formula & symmetry & theory & remark & result \\
\hline
tetragonal Nb$_8$Ru & I4/mmm, #139 & PBEsol & - & conventional cell volume 304.3 Å³; number of atoms in the cell 18 \\
tetragonal magnesium metatitanate & P4mm, #99 & r²SCAN & - & conventional cell volume 61.94 Å³; number of formula units Z 1; volume per atom 12.39 Å³ \\
tetragonal MgY$_2$GeO$_6$ & P4/mmm, #123 & MACE-MPA-0 (machine-learned potential) & - & unit cell volume (10 atoms) 111.4 Å³ \\
orthorhombic Cd$_5$Ga$_6$O$_{14}$ & Cmc2$_1$, #36 & r²SCAN & - & conventional cell volume 1319 Å³; number of formula units Z 4 \\
orthorhombic Rb$_2$Be$_2$Si$_2$O$_7$ & Pnn2, #34 & r²SCAN & - & unit-cell volume 381.2 Å³; number of formula units Z 2 \\
hexagonal Ag$_4$In & P$\bar{6}$m2, #187 & PBEsol & - & cell volume 179.1 Å³; number of formula units Z 2 \\
hexagonal VAl$_3$B$_8$ & P6/mmm, #191 & r²SCAN & - & unit cell volume (Z = 1) 99.36 Å³; volume per atom 8.280 Å³ \\
Bi2ScAlO6 & R-3 & PBEsol & - & unit cell volume (hexagonal axes, 30 atoms) 361.9 Å³; volume per atom 12.06 Å³ \\
tetragonal TaSbO$_5$ & I4mm, #107 & PBE & - & unit cell volume 265.5 Å³; number of formula units Z 2; volume per atom 18.97 Å³ \\
cubic CuPd$_3$ & Pm$\bar{3}$m, #221 & PBE & - & unit cell volume (4 atoms) 58.26 Å³ \\
monoclinic ZnInSnN$_3$ & Cc, #9 & r²SCAN & - & cell volume V 340.1 Å³; number of formula units Z 4 \\
tetragonal VFe$_9$Al$_2$ & P4/mmm, #123 & r²SCAN & - & volume of the unit cell (12 atoms) 144.8 Å³; volume per atom 12.07 Å³ \\
rhombohedral MgBi$_2$Te$_4$ & R$\bar{3}$m, #166 & rVV10 & - & unit-cell volume (hexagonal axes, Z = 3) 705.9 Å³ \\
Mn3Pb & P4mm & r²SCAN & - & volume of the unit cell (Z = 1) 71.64 Å³ \\
cubic HgY & Pm$\bar{3}$m, #221 & LDA & - & unit-cell volume (Z = 1) 47.63 Å³; volume per atom 23.82 Å³ \\
tetragonal Nd$_2$CoO$_4$ & I4/mmm, #139 & SevenNet-0 (machine-learned potential) & - & cell volume (Z = 2) 196.4 Å³; volume per atom 14.03 Å³ \\
cubic Cs$_2$LiFeCl$_6$ & Fm$\bar{3}$m, #225 & SevenNet-l3i5 (machine-learned potential) & not the ground state & unit cell volume (Z = 4) 1088 Å³; volume per atom 27.20 Å³ \\
Na2Sn4O9 & P-3c1 & r²SCAN & - & conventional cell volume 369.9 Å³; number of atoms in the cell 30 \\
scheelite-type calcium molybdate & - & r²SCAN & - & unit cell volume 312.4 Å³; number of atoms in the cell 24 \\
hexagonal K$_2$Ag$_2$SeTe & P$\bar{6}$m2, #187 & HISS & - & volume of the unit cell (6 atoms) 180.6 Å³ \\
Hf2SiRuN4 & Pmmm & PBE & - & unit cell volume 85.42 Å³; number of atoms in the cell 8 \\
monoclinic Li$_2$In$_4$Bi$_2$SeS$_3$ & C2, #5 & PET-OMAD-S (machine-learned potential) & - & unit cell volume 658.7 Å³; number of formula units Z 2; volume per atom 27.44 Å³ \\
orthorhombic Sr$_2$CdSb$_2$ & Cmc2$_1$, #36 & optB88-vdW & - & volume of the conventional unit cell 690.5 Å³; number of atoms in the cell 20 \\
trigonal YAlN$_2$ & P3m1, #156 & PBEsol & - & unit cell volume 56.38 Å³; number of atoms in the cell 4 \\
AgInGeS4 & I-4 & r2SCAN+rVV10 & - & volume of the unit cell 338.2 Å³; number of atoms in the cell 14; volume per atom 24.16 Å³ \\
Ga3SbAs2 & I-4m2 & r²SCAN & - & conventional cell volume 296.9 Å³; number of atoms in the cell 12 \\
hexagonal V$_2$W$_2$AlC$_3$ & P6$_3$/mmc, #194 & r²SCAN & - & volume of the conventional unit cell (16 atoms) 177.6 Å³ \\
orthorhombic SnPbGe$_4$Si$_{10}$ & Amm2, #38 & r²SCAN & - & unit cell volume 720.3 Å³; number of formula units Z 2; volume per atom 22.51 Å³ \\
hexagonal ZrNiAs & P6$_3$/mmc, #194 & AM05 & - & conventional cell volume (6 atoms) 93.47 Å³; volume per atom 15.58 Å³ \\
trigonal YZr$_2$N$_3$ & P$\bar{3}$m1, #164 & LDA & - & unit cell volume (Z = 1) 73.44 Å³ \\
tetragonal VMoRh$_6$ & P4/mmm, #123 & r²SCAN & - & unit-cell volume (Z = 1) 110.0 Å³ \\
orthorhombic AgCd$_2$AlS$_4$ & Aem2, #39 & r²SCAN & - & unit cell volume 745.1 Å³; number of formula units Z 4 \\